Simulation summary

Nb3Co2RuSi3 [Amm2, orthorhombic] | PBEsol | unit-cell volume (Z = 2): 244.3 Å³
TaNbSiGe [Pmm2] | HSE03 | unit-cell volume: 65.21 Å³ | number of atoms in the cell: 4
ordered Ta0.5Nb0.5Co3 [P-6m2, hexagonal] | r2SCAN | unit-cell volume: 93.89 Å³ | number of atoms in the cell: 8
EuRh3B2 [P6/mmm] | PBE | unit-cell volume (6 atoms): 80.94 Å³
LuVO3 perovskite | r2SCAN | unit-cell volume (Z = 4): 217.6 Å³
Ru2Ni3Al3Si2 [Amm2, orthorhombic] | HSE06 | unit-cell volume: 238.6 Å³ | number of atoms in the cell: 20
LiZrPtGa [F-43m, cubic] | r2SCAN | unit-cell volume: 250.9 Å³ | number of formula units Z: 4
Fe2Co2Ni [I4mm, tetragonal] | EAM (force field) | unit-cell volume: 113.4 Å³ | number of atoms in the cell: 10
ScAuO2 [P63/mmc, hexagonal] | LDA | unit-cell volume (Z = 2): 105.4 Å³
CaTlO6I [P312, trigonal] | HSE06 | unit-cell volume (Z = 1): 127.1 Å³
β-PtO2 [Pnnm] | r²SCAN+U | unit-cell volume: 64.26 Å³ | number of formula units Z: 2
Ba2ZrSnO6 [R-3, rhombohedral] | LDA | unit-cell volume (hexagonal axes): 416.0 Å³ | number of atoms in the cell: 30 | volume per atom: 13.87 Å³
KLaZr2O6 [P4/mmm, tetragonal] | PBEsol | unit-cell volume (Z = 1): 139.2 Å³ | volume per atom: 13.92 Å³
YKSe2 [P-3m1, trigonal] | r2SCAN | unit-cell volume (Z = 1): 118.0 Å³
Tl2SeS [Ima2, orthorhombic] | rev-vdW-DF2 | unit-cell volume: 449.2 Å³ | number of formula units Z: 4
GeO2 [Pnnm, orthorhombic] | r²SCAN+rVV10 | unit-cell volume: 183.8 Å³ | number of atoms in the cell: 18 | volume per atom: 10.21 Å³
AgTlSnCl3F3 [P1, triclinic] | SevenNet-l3i5 (machine-learned potential) | unit-cell volume: 235.0 Å³ | number of atoms in the cell: 9
Ti2Ni2Ga [P4/mbm, tetragonal] | r²SCAN+rVV10 | unit-cell volume (Z = 2): 135.3 Å³
Sr2LaYO8 [Cm] | HSE06 | unit-cell volume: 384.7 Å³ | number of formula units Z: 2
LiInSe2 [Pna21, orthorhombic] | PBE+rVV10L | unit-cell volume: 425.1 Å³ | number of atoms in the cell: 16
La7Tl [Fm-3m] | r2SCAN | unit-cell volume: 1091 Å³ | number of formula units Z: 4
LiGd2RuO6 [P21/c, monoclinic] | r2SCAN | unit-cell volume: 230.6 Å³ | number of atoms in the cell: 20 | volume per atom: 11.53 Å³
YTaGeH [P4/nmm] | r²SCAN+rVV10 | unit-cell volume (8 atoms): 127.4 Å³ | volume per atom: 15.93 Å³
Li2PtAl [F-43m, cubic] | PET-OMat-S (machine-learned potential) | unit-cell volume: 220.9 Å³ | number of formula units Z: 4